At the r2SCAN+rVV10 level, lithium hydroxide [P4mm] shows a unit-cell volume (3 atoms) of 24.24 Å³.
According to DFT (PBE), ErNiSn4 [Cmmm] has a unit-cell volume of 561.6 Å³, a number of atoms in the cell of 24 and a volume per atom of 23.40 Å³.
According to vdW-DF-cx, In3TiO6 [R3] has a cell volume (hexagonal axes, 30 atoms) of 377.1 Å³.
At the DFT (r2SCAN) level, Pd5ZrSi [P4/mmm] shows a unit cell volume of 109.8 Å³ and a number of atoms in the cell of 7.
At the DFT (PBEsol) level, InB2N2P [P3m1] shows a unit cell volume of 65.80 Å³ and a number of atoms in the cell of 6.
At the Stillinger-Weber (force field) level, Hg3Zn5S6Se2 [P3m1] shows a volume of the unit cell of 357.4 Å³, a number of formula units Z of 1 and a volume per atom of 22.34 Å³.
According to DFT (PBEsol), WScMg2S6 [R3] has a conventional cell volume (hexagonal axes) of 580.6 Å³ and a number of formula units Z of 3.
At the DFT (r2SCAN) level, Sr2AlSn3 [Cm] shows a unit cell volume (Z = 2) of 354.4 Å³.